strontium disulfide (I4/mcm, #140)
functional: r2SCAN
conduction-band Fröhlich electron–phonon coupling constant: 1.82
electron polaron binding energy: 52 meV
polaronic electron mass: 0.86 mₑ
dimensionless Fröhlich hole–phonon coupling constant: 1.73
polaron binding energy E_p (holes): 49 meV
polaron mass for holes: 0.77 mₑ

Na8SnSi6O18 (R-3m)
functional: r2SCAN
conduction-band Fröhlich electron–phonon coupling constant: 3.39
electron polaron binding energy: 190 meV
polaronic electron mass: 1.0 mₑ
dimensionless Fröhlich hole–phonon coupling constant: 12.6
average longitudinal optical (LO) phonon energy: 54 meV